Simulation summary

crystal; space group; functional; remark; result
MnCo7; Fm-3m; r2SCAN meta-GGA; -; net magnetisation 15.85 μB per formula unit
tetragonal Sr₂RuZrO₆; P4/mmm; DFT (PBE); "doubtful; another spin order may be lower"; net magnetic moment 2.06 μB/formula unit
orthorhombic La₁₂Co₅Bi; Immm; r2SCAN meta-GGA; -; total spin moment per formula unit 0.26 μB
tetragonal ThFe₄Si₄; I4/mmm; r2SCAN meta-GGA; -; net moment 0.00 μB/formula unit
TlCuMn2Te4; Ima2; r²SCAN+rVV10; -; magnetic moment per formula unit 8.06 μB
FeIn3O5(OH)2; R3m; r²SCAN+rVV10; -; net magnetisation 0.00 μB per formula unit
orthorhombic CaO₂H₂; Pnma; DFT (PBE); -; net magnetisation 0.00 μB per formula unit
monoclinic NaFe₃(SO₄)₂(OH)₆; C2; r²SCAN+U; -; net magnetisation per formula unit 0.00 Bohr magnetons
TaWIr3Co3; Amm2; v2-sregTM; another spin order may be lower; magnetic moment per formula unit 2.33 μB
trigonal K₂AgVCl₆; P-3m1; DFT (PBEsol); another spin order may be lower; total spin moment 2.0 μB per formula unit
monoclinic MnRh₂Ni₆; C2/m; HSE06 hybrid DFT; -; net magnetic moment 10.29 μB per formula unit
rhombohedral LuIn₃Cl₆; R3; DFT (PBE); -; magnetic moment 0.00 μB/formula unit